[r2SCAN meta-GGA] Zr₃Mn₂Ni₄ intermetallic (No. 2), (001)-oriented surface: surface energy = 2.05 J/m²
[r2SCAN meta-GGA] La₂Rh₃Ir intermetallic (No. 166), (0001)-oriented surface, terminated by Ir over La: work function = 3.12 eV